First-principles data

## RhZnGa (C2/m)
r2SCAN meta-GGA results
colour parameter L*: 76
a* (CIELAB colour): 1
b*: 5
C* value in CIELAB color space: 5

## Cr2C (Pbcn)
r2SCAN meta-GGA results
Drude plasma frequency: 2.00 eV
root-mean-square Fermi velocity: 1.76 ×10⁵ m/s
ρλ: 23.4 ×10⁻¹⁶ Ω m²
min. plasma freq.: 1.65 eV
plasma frequency along the direction where it is highest: 2.20 eV
resistivity scaling figure of merit ρλ for the best axis: 18.6 ×10⁻¹⁶ Ω m²